Simulation summary

Crystal	Symmetry	Functional	Result	measured
rhombohedral AgC<sub>4</sub>N<sub>3</sub> (silver(I) tricyanomethanide)	R-3c, no. 167	r²SCAN	D<sub>calc</sub> 3.04 g/cm3; signed distance to the hull of all other phases (positive above) 530 meV atom⁻¹; E<sub>coh</sub> per atom 5.44 eV per atom	-
orthorhombic SiCH₂Br₂	Ama2, orthorhombic	r2SCAN+rVV10	D<sub>calc</sub> 2.95 g/cm3; signed distance to the hull of all other phases (positive above) 15 meV atom⁻¹; E<sub>coh</sub> per atom 3.88 eV per atom	-
Y2Mo2O7	Fd-3m	r²SCAN	D<sub>calc</sub> 5.91 g/cm3; signed distance to the hull of all other phases (positive above) 53 meV atom⁻¹; E<sub>coh</sub> per atom 6.48 eV per atom; density of states at the Fermi energy 0.23 per eV per atom	-
tetragonal Na<sub>2</sub>K<sub>8</sub>S<sub>5</sub>	I4/m, no. 87	r²SCAN	D<sub>calc</sub> 1.82 g/cm3; signed distance to the hull of all other phases (positive above) 33 meV atom⁻¹; E<sub>coh</sub> per atom 2.82 eV per atom	-
monoclinic TaOIBr	C2/m, no. 12	r2SCAN+rVV10	D<sub>calc</sub> 6.82 g/cm3; signed distance to the hull of all other phases (positive above) -2 meV atom⁻¹; E<sub>coh</sub> per atom 5.17 eV per atom	-
cubic LiTaF<sub>6</sub> (lithium hexafluorotantalate)	Fm-3m, no. 225	GGA-PBE	D<sub>calc</sub> 3.96 g/cm3; signed distance to the hull of all other phases (positive above) -100 meV atom⁻¹; E<sub>coh</sub> per atom 5.35 eV per atom	-
tetragonal CdBaLi<sub>5</sub>	P4/mmm, no. 123	r2SCAN+rVV10	D<sub>calc</sub> 2.63 g/cm3; E<sub>coh</sub> per atom 1.71 eV per atom; density of states at the Fermi energy 0.581 per eV per atom	-
PtTe	R-3m	r²SCAN	D<sub>calc</sub> 10.89 g/cm3; signed distance to the hull of all other phases (positive above) 143 meV atom⁻¹; E<sub>coh</sub> per atom 4.21 eV per atom; density of states at the Fermi energy 0.50 per eV per atom	-
LaRh	Pm-3m	r2SCAN+rVV10	D<sub>calc</sub> 8.90 g/cm3; signed distance to the hull of all other phases (positive above) 129 meV atom⁻¹; E<sub>coh</sub> per atom 5.67 eV per atom; density of states at the Fermi energy 0.63 per eV per atom	-
BaFeO3	R3m	r²SCAN	D<sub>calc</sub> 6.16 g/cm3; signed distance to the hull of all other phases (positive above) -64 meV atom⁻¹; E<sub>coh</sub> per atom 5.31 eV per atom	BaFeO3 (perovskite type): density 6.303 g/cm³ (X-ray cell volume)
tetragonal RhLaP	I4<sub>1</sub>md, no. 109	r²SCAN	D<sub>calc</sub> 7.35 g/cm3; signed distance to the hull of all other phases (positive above) -21 meV atom⁻¹; E<sub>coh</sub> per atom 5.65 eV per atom; density of states at the Fermi energy 0.53 per eV per atom	-
tetragonal SnGa<sub>4</sub>Hg<sub>3</sub>Ac<sub>2</sub>	P-4m2, no. 115	r²SCAN	D<sub>calc</sub> 9.95 g/cm3; signed distance to the hull of all other phases (positive above) 27 meV atom⁻¹; E<sub>coh</sub> per atom 2.78 eV per atom; density of states at the Fermi energy 0.22 per eV per atom	-